Calculated properties

Q: What does r2SCAN meta-GGA give for Hf6MnAl2 [P-62m]?
A: The hafnium 5d density of states at the Fermi energy per eV per hafnium atom is 0.94, the manganese 3d density of states at the Fermi energy per eV per manganese atom is 0.82 and the aluminum 3p density of states at the Fermi energy per eV per aluminum atom is 0.33.

Q: What does r2SCAN meta-GGA give for ZrPd12Bi3 [P4/mmm]?
A: The zirconium 4d density of states at the Fermi energy per eV per zirconium atom is 0.53, the palladium 4d density of states at the Fermi energy per eV per palladium atom is 0.51, the bismuth 6s density of states at the Fermi energy per eV per bismuth atom is 0.056 and the bismuth 6p density of states at the Fermi energy per eV per bismuth atom is 1.11.

Task: estimate the r2SCAN meta-GGA result for Y2GaAs [Cmcm].
Answer: yttrium 4d density of states at the Fermi energy per eV per yttrium atom 0.60, gallium 4s density of states at the Fermi energy per eV per gallium atom 0.012, gallium 4p density of states at the Fermi energy per eV per gallium atom 0.21, arsenic 4s density of states at the Fermi energy per eV per arsenic atom 0.001 and arsenic 4p density of states at the Fermi energy per eV per arsenic atom 0.049

Q: What does r2SCAN meta-GGA give for YAg5Zn2 [Immm]?
A: The yttrium 4d density of states at the Fermi energy per eV per yttrium atom is 1.01, the silver 4d density of states at the Fermi energy per eV per silver atom is 0.046 and the zinc 3d density of states at the Fermi energy per eV per zinc atom is 0.006.